Simulation summary

[DFT-r2SCAN] MgFeIr2 [P4/mmm]: volume of the unit cell (4 atoms) = 56.48 Å³
[DFT (LDA)] Mg2CuZnO4 [Pmmm]: volume of the conventional unit cell = 73.94 Å³, number of formula units Z = 1
[SevenNet-l3i5 (machine-learned potential)] Na6CSe [R-3m] (remark: doubtful: it relaxed to a cell whose proportions differ from the given one's by over 8%): volume of the conventional unit cell (hexagonal axes, 24 atoms) = 687.5 Å³, volume per atom = 28.64 Å³
[DFT-PBE] LuHfBO5 [C2/c]: unit cell volume = 363.5 Å³, number of formula units Z = 4
[optB86b-vdW] TlBrF2 [C2/m]: volume of the conventional unit cell (Z = 4) = 346.7 Å³, volume per atom = 21.67 Å³
[DFT-r2SCAN] CsK3Sn4 [Cmcm]: unit cell volume = 1705 Å³, number of formula units Z = 4
[DFT-r2SCAN] NaLiGaGe [P-3m1]: cell volume V (8 atoms) = 153.4 Å³
[DFT-r2SCAN] ordered Ga0.2Al0.8Sb [I-4]: unit cell volume (20 atoms) = 587.0 Å³
[DFT-HSE06] LaLu5Ru4Ni2 [I4/mmm]: conventional cell volume (Z = 2) = 453.2 Å³
[PET-OMAD-S (machine-learned potential)] SiGe [P3m1]: volume of the conventional unit cell = 127.6 Å³, number of formula units Z = 3, volume per atom = 21.27 Å³
[vdW-DF-cx] PtTe [R-3m]: cell volume V (hexagonal axes, 12 atoms) = 272.2 Å³
[DFT-PBEsol] TiNb4 [R-3m]: unit-cell volume (hexagonal axes) = 259.5 Å³, number of atoms in the cell = 15